## Y2NiPt3Si4 (#115), neutral vacant Pt site, 1b site (0.5, 0.5, 0), under Pt-rich conditions
r2SCAN results
unrelaxed formation energy: 2.89 eV
change of net moment: 0.0 μB

## α-CuGaO2, neutral vacant O site, O-rich chemical potentials
r2SCAN results
unrelaxed formation energy: 5.33 eV
change of net moment: 0.0 μB

## monoclinic Y2WO6, neutral vacant W site, W-rich chemical potentials
r2SCAN results
unrelaxed formation energy: 19.39 eV
change of net moment: 0.0 μB

## HfTiN2 (P4/mmm), neutral Ti vacancy, Ti-rich
r2SCAN results
unrelaxed formation energy: 2.80 eV
change of net moment: 0.0 μB

## Sr3AlSb3 (Cmce), neutral Sr vacancy, site 8f at 0 0.19 0.15, Sr-rich
r²SCAN+rVV10 results
unrelaxed formation energy: 4.58 eV
change of net moment: 0.0 μB